DFT results

rev-vdW-DF2 gives AuBrCl2 (#12) a V/N of 28.4 A^3/atom.